| Compound | Space group | Functional | Result |
|---|---|---|---|
| zircon-type yttrium chromate(V) | - | BLYP | cell volume (Z = 4) 331.7 Å³; volume per atom 13.82 Å³ |
| Ru₂ZnP | P4/mmm | SCAN | volume of the unit cell (Z = 1) 50.68 Å³; volume per atom 12.67 Å³ |
| Au₂O₃Se₃S | P2₁/c | r²SCAN+rVV10 | volume of the conventional unit cell 709.2 Å³; number of formula units Z 4 |
| K4O(SO4) | Cmc21 | r²SCAN+rVV10 | volume of the conventional unit cell 755.2 Å³; number of formula units Z 4; volume per atom 18.88 Å³ |
| LiRuNiGa | F4̄3m | DFT (PBEsol) | unit cell volume 192.7 Å³; number of atoms in the cell 16; volume per atom 12.05 Å³ |
| Cs₂RbSbO₃ | P2₁3 | r2SCAN meta-GGA | conventional cell volume (28 atoms) 739.5 Å³; volume per atom 26.41 Å³ |
| BaLa₃Ru | C2/m | r2SCAN meta-GGA | unit cell volume 786.8 Å³; number of atoms in the cell 20 |
| MgZn3O4 | Pm-3m | DFT (PBEsol) | volume of the unit cell 77.33 Å³; number of atoms in the cell 8 |
| In₂TaNbO₈ | P2 | MACE-MPA-0 (machine-learned potential) | volume of the conventional unit cell 151.1 Å³; number of formula units Z 1; volume per atom 12.59 Å³ |
| Ti3Ni2Ga | P4/mmm | SOGGA11 | unit-cell volume (Z = 1) 91.16 Å³ |
| Mg3La2YZn6In3 | F222 | DFT (PBEsol) | unit cell volume (60 atoms) 1286 Å³ |
| Co₃Ni₇Si₂ | P3̄m1 | r2SCAN meta-GGA | volume of the unit cell 126.2 Å³; number of atoms in the cell 12 |
| NbTiMo2 | F-43m | DFT (PBEsol) | conventional cell volume (16 atoms) 252.7 Å³ |
| InSnSiSb | Pc | r²SCAN+rVV10 | unit cell volume (80 atoms) 2492 Å³ |
| RuNiCu | Imm2 | DFT (PBEsol) | cell volume V 70.95 Å³; number of atoms in the cell 6; volume per atom 11.83 Å³ |
| CaPt₄Zn₈ | I4/mmm | r2SCAN meta-GGA | conventional cell volume 413.9 Å³; number of formula units Z 2; volume per atom 15.92 Å³ |
| La₂Y₃Pd₂ | P1̄ | PET-OMat-S (machine-learned potential) | volume of the unit cell (7 atoms) 199.3 Å³ |
| cadmium thioindate | I4/m | mBEEF | volume of the unit cell (14 atoms) 387.7 Å³; volume per atom 27.69 Å³ |
| KTl₂Br₃ | Immm | HSE06 hybrid DFT | cell volume 457.0 Å³; number of formula units Z 2 |
| RbAlSbH | R3m | MACE-MPA-0 (machine-learned potential) | cell volume (hexagonal axes) 327.8 Å³; number of atoms in the cell 12; volume per atom 27.31 Å³ |
| Pt₃Ag₃SnSb | Pmm2 | DFT (PBEsol) | volume of the conventional unit cell 139.5 Å³; number of formula units Z 1 |
| bismuth oxyselenide | I4/mmm | PET-MAD-S 1.6 (machine-learned potential) | unit cell volume 185.6 Å³; number of atoms in the cell 10 |
| ScB3O6 | C2 | r²SCANh | unit cell volume (Z = 2) 228.4 Å³; volume per atom 11.42 Å³ |
| ZrWGeSi3 | Amm2 | PET-OMAD-S (machine-learned potential) | unit cell volume 180.3 Å³; number of formula units Z 2; volume per atom 15.03 Å³ |
| Hf6AuAs2 | P-62m | DFT (PBEsol) | cell volume (Z = 1) 173.2 Å³ |
| caesium bromide | P6₃/mmc | DFT (PBEsol) | cell volume V 231.0 Å³; number of formula units Z 2; volume per atom 57.75 Å³ |
| Y₅InN₆ | P2/m | HSE06 hybrid DFT | cell volume V 170.4 Å³; number of atoms in the cell 12 |
| NaMg₄BN₄ | R3̄m | r2SCAN meta-GGA | unit-cell volume (hexagonal axes) 384.3 Å³; number of formula units Z 3; volume per atom 12.81 Å³ |
| MnPtAl₂ | I4/mmm | r2SCAN meta-GGA | conventional cell volume (8 atoms) 112.6 Å³ |
| RbPbI₂Br | P4/mmm | DFT (PBEsol) | unit cell volume (Z = 1) 228.8 Å³ |
| TlCu2BiCl6 | R-3 | r2SCAN meta-GGA | unit cell volume (hexagonal axes, 30 atoms) 887.6 Å³ |
| cadmium selenate | Cmcm | DFT (PBEsol) | cell volume V 344.2 Å³; number of atoms in the cell 24 |